DFT results

Crystal, Symmetry, Theory, Linear specific heat coefficient at the r2SCAN level [mJ/(mol K²)]
orthorhombic TbNiGa4, Cmcm, r2SCAN with the coupling to phonons, 6.43
rhombohedral Ti4CN3, R-3m, r2SCAN with the coupling to phonons, 10.51
tetragonal MgAg4, I4/m, r2SCAN with the coupling to phonons, 3.80
tetragonal LiOsGe4, I4/mcm, r2SCAN with the coupling to phonons, 7.16
hexagonal SrAlSn, P6_3mc, r2SCAN with the coupling to phonons, 4.41
monoclinic AcBi2, C2/m, r2SCAN with the coupling to phonons, 4.16
PtAu3Ga2, Cmc21, r2SCAN with the coupling to phonons, 6.04
Ho3Pt4, R-3, r2SCAN with the coupling to phonons, 7.10